First-principles data

tetragonal Ba4Sn2Bi5 (I4/mmm) by Meep, on r²SCAN+rVV10 -> contrast of the reticle's dense line/space pattern 93.6 %, two-pitch best-focus delta of the mask 15.1 nm